First-principles data

- Y4Cu2LiAgC2 (space group I4/mmm, no. 139): BEEF-vdW density of states within about 0.4 eV of the Fermi level 0.739 states/eV per atom, energy of mixing from Y2CuAgC and Y2CuLiC in the P4/mmm structure -2.456 meV/atom
- Sr2NiO2Br2 (space group I4/mmm, no. 139), in the ferromagnetic phase: LDA density of states within about 0.4 eV of the Fermi level 0.538 states/eV per atom, spin polarisation near the Fermi level -50.21 %, largest spin moment on one atom 0.567 μB
- CoAgAu5 (space group R3m, no. 160), ↑↓↑↓ spin stacking of (11-20) planes: r2SCAN density of states within about 0.4 eV of the Fermi level 0.335 states/eV per atom, largest spin moment on one atom 2.018 μB, energy relative to the ferromagnetic start -29.96 meV per Co atom
- LuB12 (space group Fm-3m, no. 225): LDA+SOC density of states within about 0.4 eV of the Fermi level 0.074 states/eV per atom
- LaYNi2 (space group Pm, no. 6): WC density of states within about 0.4 eV of the Fermi level 0.788 states/eV per atom
- Hf2Zr4CN5 (space group Pmmm, no. 47): N12 density of states within about 0.4 eV of the Fermi level 0.315 states/eV per atom
- NbWMo2Si8 (space group I4/mmm, no. 139): WC density of states within about 0.4 eV of the Fermi level 0.237 states/eV per atom
- LaPtSn (space group P31m), neutral Pt vacancy (next to 3 La and 6 Sn), 27-atom cell: HSE06 density of states within about 0.4 eV of the Fermi level 0.338 states/eV per atom
- ordered Ti5Ge1.5Si1.5 (space group Amm2, no. 38): AM05 density of states within about 0.4 eV of the Fermi level 0.744 states/eV per atom
- TiTa2NbC4 (space group P4/mmm, no. 123): HSE03 density of states within about 0.4 eV of the Fermi level 0.274 states/eV per atom
- In4N2PAs (space group R3m, no. 160): r2SCAN density of states within about 0.4 eV of the Fermi level 0.087 states/eV per atom
- anticotunnite Mg2Si, Ca_{Mg} (13-fold site), substitution level 1/32: r2SCAN+SOC density of states within about 0.4 eV of the Fermi level 0.163 states/eV per atom
- CoNiGe4 (space group Fmmm, no. 69), Ge_{i}^{0}, 24-atom supercell: r2SCAN+rVV10 density of states within about 0.4 eV of the Fermi level 0.392 states/eV per atom
- Ti8NiZn3 (space group P4/mmm, no. 123): PBEsol density of states within about 0.4 eV of the Fermi level 0.901 states/eV per atom, shear modulus (Hill average) 50.92 GPa, Young's modulus (Hill average) 135.1 GPa, elastic constant C11 200.3 GPa, elastic constant C12 70.82 GPa, elastic constant C13 120.4 GPa
- Zr2BiAs (space group P63/mmc, no. 194), In_{Bi}, substitution level 1/8: EV93 density of states within about 0.4 eV of the Fermi level 0.469 states/eV per atom
- MgRhCu2 (space group P4/mmm, no. 123): r2SCAN density of states within about 0.4 eV of the Fermi level 0.494 states/eV per atom